Calculated properties

ordered YMg0.25Zn0.75 [No. 47], (011) facet, top layer YMg, then YZn / r²SCAN / electron work function 3.06 eV